Q: What does r2SCAN give for V12Au3Si (Pmmm)?
A: The ρλ along the worst axis is 39.3 ×10⁻¹⁶ Ω m².

Q: What does r²SCAN with HSE06 band edges give for an Y monovacancy (V$_{Y}$) in hexagonal yttrium indate (P6$_3$cm, No. 185) (4b site (1/3, 2/3, 0.04))?
A: The 0–0 transition energy for electron capture starting from charge state -2 is 1.77 eV, the mean energy of the phonons coupled to electron capture by a center of charge -2 is 46 meV and the classical barrier for nonradiative electron capture in the -2 charge state is 0.14 eV.

Q: What does HSE06 give for the (01$\bar{1}$5) facet of Sb$_2$TeSe$_2$ (R$\bar{3}$m, No. 166) (top layer Se, then Sb$_2$Te, from the bulk band edges)?
A: The surface EA is 4.06 eV.

Task: estimate the rev-vdW-DF2 result for ZrSn$_3$Te$_8$ (P2/m, No. 10).
Answer: ΔH$_f$ -0.28 eV atom⁻¹

Q: What does r2SCAN give for Ag$_3$(SeO$_4$)F (P$\bar{4}$3m, No. 215)?
A: The closest Se–O contact distance is 1.66 Å, the closest Ag–O contact distance is 2.45 Å and the closest Ag–F contact distance is 2.55 Å.

Q: What does r2SCAN give for Cs$_2$CeTe$_3$O$_{12}$ (R$\bar{3}$m, No. 166)?
A: The electron mass m* in the basal (ab) plane is 1.7 m_0 and the c-axis electron effective mass is 1.8 m_0.

Q: What does HSE06 give for CsMg$_3$ZnPAs$_2$ (Pmm2, No. 25)?
A: The lattice parameter along the a axis is 4.290 Å, the lattice constant b is 4.428 Å, the lattice constant c is 10.71 Å, the D$_{calc}$ is 3.687 g/cm³ and the avg. NN distance r$_{NN}$ is 2.737 Å.

Q: What does r2SCAN give for Fe$_2$AuAl (P4mm, No. 99)?
A: The theoretical band gap including spin-orbit coupling is 0.00 eV.